DFT results

With r2SCAN, we obtain for LaNi$_2$Au (space group Pmma) a stiffness coefficient c$_{44}$ of 36.1 GPa, a stiffness coefficient c$_{55}$ of 4.3 GPa and a stiffness coefficient c$_{66}$ of 61.8 GPa. Calculations on Ca5ScAg6 (space group Cmmm) with r2SCAN yield a real dielectric function ε$_1$(633 nm) of -8.4 and an optical dielectric constant (imaginary part, 633 nm) of 9.8. Calculations on Ba$_2$AlGa$_3$O$_8$ (space group P1) with PBEsol yield an aggregate compressional wave velocity V$_P$ of 5.052 km s⁻¹, a polycrystalline transverse sound velocity of 2.622 km s⁻¹ and a θ$_D$^el of 351.4 K. Calculations on MnCo$_3$Al$_2$ (space group P$\bar{3}$m1) with r2SCAN yield a stiffness coefficient c$_{11}$ of 372 GPa, a stiffness coefficient c$_{12}$ of 107 GPa, a stiffness coefficient c$_{13}$ of 85.6 GPa, a stiffness coefficient c$_{33}$ of 404 GPa, a stiffness coefficient c$_{44}$ of 104 GPa and a stiffness coefficient c$_{14}$ of 44.6 GPa. With r2SCAN, we obtain for Y$_2$NiAlSi (space group Imm2) an Y 4d PDOS per atom integrated over occupied states of 2.1, an occupied Y 4d band center relative to the Fermi level of -2.11 eV, a Ni 3d PDOS per atom integrated over occupied states of 8.9, an occupied Ni 3d band center relative to the Fermi level of -1.90 eV, an Al 3p PDOS per atom integrated over occupied states of 2.4 and an occupied Al 3p band center relative to the Fermi level of -2.65 eV. Calculations on the (010) face of Bi$_4$MgO$_8$ (space group P$\bar{1}$) (terminated by half a plane of Bi, with O beneath, from the bulk band edges) with HSE06 yield a surface ionization potential of 5.3 eV. Calculations on SrCaPdGa (space group Amm2) with PBEsol yield a mean density of states in a window of roughly ±0.2 eV centred on E$_F$ of 0.628 states/eV per atom, an avg. Fermi velocity v$_F$ of 4.373 10⁵ m/s, a G$_{VRH}$ of 16.27 GPa, an E$_{VRH}$ of 42.30 GPa, a Poisson's ratio ν$_H$ in the Hill approximation of 0.300 and an aggregate compressional wave velocity V$_P$ of 3.468 km s⁻¹. With r2SCAN, we obtain for LaMgSi (space group C2/m) an imaginary part of the interband dielectric function at 3 eV of 15 and an imaginary part of the interband dielectric function at 5 eV of 8.5.